According to HSE06+D3(BJ), trigonal Hf3TiS4Se4 (P-3m1, #164) (+1% (0001) biaxial strain) has a theoretical minimum vertical band gap of 0.863 eV.

According to DFT-r2SCAN, tetragonal Nb3Fe5B2 (P4/mbm, #127) has a bulk resistivity times mean free path along the axis where the product is largest of 61.2 ×10⁻¹⁶ Ω m² and a current spin polarisation P of 13 %.

According to DFT-r2SCAN, orthorhombic Ba4Pd3In (Pmm2, #25) has a number of electrons in occupied 5p states per Ba atom of 6.0, a DOS-weighted average of E − EF over occupied Ba 5p states of -14.06 eV, a number of electrons in occupied 4d states per Pd atom of 9.6, a DOS-weighted average of E − EF over occupied Pd 4d states of -2.53 eV, a number of electrons in occupied 5s states per In atom of 1.6 and a DOS-weighted average of E − EF over occupied In 5s states of -5.32 eV.

According to DFT-r2SCAN, double perovskite Ca2InSbO6 (at a temperature of 300 K) has an upper cut-off frequency enclosing 50% of the integrated spectral thermal conductivity κ(ω) of 68 cm^-1 and an upper cut-off frequency enclosing 90% of the integrated spectral thermal conductivity κ(ω) of 221 cm^-1.

According to r²SCAN+U, orthorhombic CuMgVO4 (Cmcm, #63) has a static relative permittivity of 10.9.

At the r²SCAN+D3(BJ) level, tetragonal VB (vanadium monoboride) (I4_1/amd, #141) shows a density of states within about 0.4 eV of the Fermi energy of 0.338 states/eV per atom.

According to r²SCAN with spin–orbit coupling, holes in orthorhombic Ba3CrO6 (Cmc2_1, #36) (remark: The undoped crystal's own electrons and holes change the coefficient by 10 μV/K or more up to 10¹⁸ per cm³ at 600 K and up to 10¹⁹ at 900 K, and the second set's often at heavier doping and lower temperature too. Those values hang on the gap, and on giving electrons and holes the same relaxation time. r2SCAN usually makes a gap too narrow. HSE06 gives these bands a gap of 1.86 eV) has a Seebeck coefficient α for a doping density of 1e+18/cm³ at 300 K of 697 μV K⁻¹, a Seebeck coefficient α for a doping density of 1e+19/cm³ at 300 K of 498 μV K⁻¹, a Seebeck coefficient α for a doping density of 1e+20/cm³ at 300 K of 298 μV K⁻¹ and a Seebeck coefficient α for a doping density of 1e+21/cm³ at 300 K of 81 μV K⁻¹.

According to r²SCAN+U+rVV10, tetragonal Ca5Mg4V6O24 (I4_122, #98) has a formation enthalpy of -2.94 eV/atom.

According to rev-vdW-DF2, hexagonal BaAu5 (P6/mmm, #191) has a theoretical energy gap of 0.00 eV. When it is measured, the band gap is 0 eV (a metal, no gap).

According to r²SCAN+rVV10 with HSE06 band edges, a Li atom occupying a Zn lattice site (Li_{Zn}) in rhombohedral Zn4TeSe3 (R3m, #160) (3a site at (0, 0, 0.75)) has a (0/−1) defect level above the top of the valence band of 0.08 eV and a (0/−1) defect level below the bottom of the conduction band of 1.44 eV.

According to r²SCAN+U, orthorhombic Mn3VO8 (Cmc2_1, #36) has a formation enthalpy of -1.95 eV/atom.

According to r²SCAN+U, orthorhombic CsPuRuO6 (Imma, #74) has an abs(m_spin) on Pu (SOC) of 1.99 Bohr magnetons, an abs(m_spin) on Ru (SOC) of 1.17 Bohr magnetons and a net spin magnetisation including spin-orbit coupling of 1.89 μB per formula unit.